{"compound": "SbPO4", "space_group": "P21/c", "method": "vdW-DF-cx", "mean atomic volume [Å³/atom]": 13.4}
{"compound": "P63/mmc Ru(0001) on I41md NbP(001), fit 2", "method": "r2SCAN+rVV10", "shortest interatomic distance across the interface [Å]": 2.58}
{"compound": "Cu2 Ga1 Se1 Te2", "space_group": "Cc", "method": "r2SCAN+rVV10", "rigidity modulus [GPa]": 20.9, "Young's modulus [GPa]": 56.7, "ν": 0.35, "D_calc [g/cm3]": 6.06, "bulk modulus [GPa]": 64.6, "universal anisotropy": 0.99}
{"compound": "C1 Y2", "space_group": "Fd-3m", "method": "DFT-r2SCAN", "position of the reflectivity dip [nm]": 420, "reflectance at the dip minimum [%]": 27}
{"compound": "Bi1 Ca1 La2 O6", "space_group": "R3", "method": "DFT-r2SCAN", "electron band mass [m0]": 23.00}
{"compound": "Al2 Br8 Co1", "space_group": "C2/m", "method": "r2SCAN+U+rVV10", "EFG Vzz (Co) [×10²¹ V/m²]": -8.40, "Co-site field-gradient asymmetry parameter": 0.94, "size of the Co NMR quadrupolar coupling CQ [MHz]": 85.3, "highest nuclear quadrupole resonance frequency of cobalt [MHz]": 16.6, "EFG Vzz (Al) [×10²¹ V/m²]": -1.42, "Al-site field-gradient asymmetry parameter": 0.59}
{"compound": "melt-quenched amorphous 38BaO-38HfO2-24ZrO2 (mol%)", "method": "r2SCAN with HSE06's shift", "remark": "a learned potential made the glass", "computed optical band gap (Tauc) [eV]": 5.264, "RI at 633 nm": 1.966}
{"compound": "Al2 O4 Sr1", "space_group": "C2", "method": "DFT-r2SCAN", "bulk modulus [GPa]": 85}
{"compound": "cubic NaF(100) on tetragonal Ca4As2O(001)", "method": "r2SCAN+rVV10", "work of separation [J/m²]": 0.595, "shortest interatomic distance across the interface [Å]": 2.32, "interface dipole potential [eV]": -1.40}
{"compound": "Au2 La8 Si1", "space_group": "C2/m", "method": "DFT-r2SCAN", "density of states at the Fermi level with spin-orbit coupling [per eV per atom]": 0.92}
{"compound": "Co2 Nb2 Y1", "space_group": "I4/mmm", "method": "DFT-r2SCAN", "CIE 1976 lightness": 77, "a*": -2, "b* (CIELAB color)": -5, "chroma in the CIE L*a*b* colour space": 5}
{"compound": "F1 Rb1 Se2 Th1", "space_group": "P2_1/m", "method": "r2SCAN+rVV10", "C46 [GPa]": 2.5}
{"compound": "Co1 La2 Mg4 Pt1", "space_group": "Amm2", "method": "DFT-r2SCAN", "density of states at the Fermi level with spin-orbit coupling [per eV per atom]": 0.52, "spin-orbit-corrected cohesive energy E_coh [eV atom⁻¹]": 3.41}
{"compound": "Na3PaSn2S6", "space_group": "C2/m", "method": "r2SCAN shifted to the HSE06 gap", "computed absorption onset relative to the band gap [eV]": 0.44, "direct absorption onset at α = 10 μm⁻¹ [eV]": 2.82, "α_direct at λ = 589 nm [per μm]": 0.030, "ideal solar conversion efficiency of a 0.5 micron thick PV cell without phonon-assisted absorption [%]": 12.4}
{"compound": "Ca1 La1 N1 O1", "space_group": "Pmma", "method": "DFT-r2SCAN", "electron DOS effective mass [m0]": 1.1, "effective density of states in the conduction band at 300 K [cm⁻³]": 3e+19, "energy separation between the two lowest conduction bands [eV]": 0.45, "effective mass (holes) [m0]": 2.4, "density of states effective mass of holes [m0]": 3.2, "effective density of states at the valence band edge at 300 K [cm⁻³]": 1.5e+20}
{"compound": "Ba2 Ir1 O12 Pt3", "space_group": "C2/m", "method": "DFT-r2SCAN", "average Bader charge of Ba [e]": 1.71, "average Bader charge of Pt [e]": 1.82, "average Bader charge of Ir [e]": 2.22, "average Bader charge of O [e]": -0.92}
{"compound": "Ga2 In1 P2 Sb1", "space_group": "Imm2", "method": "MS2", "computed energy gap [eV]": 0.42}
{"compound": "F6 Tl1 W1", "space_group": "P-1", "method": "r2SCAN+U", "hole eff. mass (20° from [011]) [m0]": 6.7, "hole eff. mass (22° from [11−1]) [m0]": 16, "hole eff. mass (12° from [1−11]) [m0]": 28}
{"compound": "Ag6 Al1 Mg5", "space_group": "C2/m", "system": "neutral Mg antisite on the Ag site (next to 6 Ag, 2 Al and 6 Mg), 24-atom cell, from the pure elements", "method": "DFT-HSE06", "remark": "doubtful: it includes the strain energy of another functional's geometry", "defect formation enthalpy ΔHf [eV]": 0.55}
{"compound": "Rb4H4Te2O10·10H2O", "space_group": "P-1", "system": "holes", "method": "HSE06+SOC", "remark": "The holes are so heavy that they may hop rather than move in bands, which the calculation assumes", "maximum PF/τ at 300 K [×10¹⁰ W/(m K² s)]": 0.88, "maximum PF/τ at 600 K [×10¹⁰ W/(m K² s)]": 0.93, "maximum PF/τ at 900 K [×10¹⁰ W/(m K² s)]": 1.1}
{"compound": "Bi5 Hf1 La3", "space_group": "P6_3/mcm", "method": "r2SCAN+rVV10", "formation energy [eV atom⁻¹]": -0.99}
{"compound": "Rb2 S6 Y2 Zr1", "space_group": "C2/m", "method": "r2SCAN+rVV10", "electron band mass [m0]": 0.80}
{"compound": "In3 Ir2", "space_group": "P-3m1", "method": "DFT-r2SCAN", "computed band gap including spin-orbit coupling [eV]": 0.00}
{"compound": "Al9 Co3 Y2", "space_group": "Cmcm", "method": "DFT-r2SCAN", "bulk modulus [GPa]": 120}
{"compound": "Ge1 Nb2 Se2 Te2", "space_group": "P2_1/c", "method": "r2SCAN+rVV10", "net spin moment [μ_B/atom]": 0.00}
{"compound": "H48 K16 Li1 Mg1 Mn6 V8", "space_group": "Fm-3m", "system": "(111) face", "method": "r2SCAN+rVV10", "surface energy [J/m²]": 0.83}
{"compound": "Bi1 Cl6 Fr1", "space_group": "R-3", "method": "PET-MAD-S 1.6 (machine-learned potential)", "bulk modulus [GPa]": 14}
{"compound": "TiTaZn4", "space_group": "P4/mmm", "method": "MACE-MPA-0 (machine-learned potential)", "remark": "without LO-TO splitting", "maximum zone-center phonon frequency (no LO-TO splitting) [cm⁻¹]": 198}
{"compound": "Al1 Mg2 S8 Ti3", "space_group": "R-3m", "method": "DFT-r2SCAN", "bulk modulus [GPa]": 81}
{"compound": "C9H19B10N", "space_group": "P-1", "method": "DFT-HSE06", "computed energy gap [eV]": 5.11}
{"compound": "Li5AlO4", "space_group": "Pbca", "system": "Fe on Li's site, site 8c at 0.17 0.62 0.61", "method": "r2SCAN with HSE06 band edges", "charge-state transition level (+2/+1) referenced to the VBM [eV]": 1.91, "charge-state transition level (+2/+1) under the CBM [eV]": 4.72, "charge-state transition level (+1/0) referenced to the VBM [eV]": 4.53, "charge-state transition level (+1/0) under the CBM [eV]": 2.10, "charge-state transition level (0/-1) referenced to the VBM [eV]": 6.01, "charge-state transition level (0/-1) under the CBM [eV]": 0.62}
{"compound": "Ba2 O2 Sb2 Te3", "space_group": "C2/m", "method": "r2SCAN+D3(BJ)", "remark": "doubtful", "electron band mass [m0]": 0.26}